Simulation summary

compound & space group & method & result \\
\hline
MgLuScIn & No. 216 & r²SCAN+rVV10 & volume of the unit cell 373.0 Å³; number of formula units Z 4; volume per atom 23.31 Å³ \\
Hg$_{2}$CdZnS$_{4}$ & No. 25 & r²SCAN & volume of the unit cell 192.9 Å³; number of formula units Z 1 \\
VNb$_{3}$C$_{2}$N$_{2}$ & No. 156 & HSE06 & volume of the unit cell (8 atoms) 83.56 Å³ \\
Sn$_{3}$Te & No. 123 & rMS-RPBEl & volume of the unit cell 119.7 Å³; number of formula units Z 1 \\
Li$_{5}$Cr$_{3}$O$_{8}$ & No. 22 & r²SCAN+U & volume of the unit cell (64 atoms) 535.0 Å³; volume per atom 8.360 Å³ \\
Cs$_{4}$NaLiB$_{2}$P$_{4}$ & No. 8 & r²SCAN & volume of the unit cell 740.3 Å³; number of formula units Z 2; volume per atom 30.85 Å³ \\
Au$_{3}$Ag$_{4}$Pd$_{2}$In$_{3}$ & No. 156 & SevenNet-l3i5 (machine-learned potential) & volume of the unit cell 227.1 Å³; number of atoms in the cell 12 \\
Co$_{2}$ThPaO$_{8}$ & No. 119 & r²SCAN+U & volume of the unit cell (24 atoms) 334.1 Å³; volume per atom 13.92 Å³ \\
TaGaSi & P3212 & PET-OMat-S (machine-learned potential) & volume of the unit cell 141.6 Å³; number of formula units Z 3; volume per atom 15.74 Å³ \\
Sc$_{2}$Au$_{3}$Zn & No. 164 & LDA & volume of the unit cell (Z = 1) 102.6 Å³ \\
CaSiSe$_{3}$ & No. 221 & r²SCAN+D3(BJ)-ATM & volume of the unit cell 115.4 Å³; number of atoms in the cell 5 \\
Au$_{2}$O$_{3}$ & No. 43 & PBEsol & volume of the unit cell 524.6 Å³; number of formula units Z 8 \\
In$_{3}$Al$_{3}$Si$_{5}$O$_{16}$ & No. 1 & r²SCANh & volume of the unit cell 418.8 Å³; number of formula units Z 1 \\
Li$_{7}$TcO$_{6}$ & No. 146 & r²SCAN & volume of the unit cell (hexagonal axes, Z = 3) 374.6 Å³ \\
BaAu2GaGe & I-4m2 & PBEsol & volume of the unit cell (Z = 2) 224.4 Å³; volume per atom 22.44 Å³ \\
4H-SiC & - & SCAN+rVV10 & volume of the unit cell 82.27 Å³; number of atoms in the cell 8 \\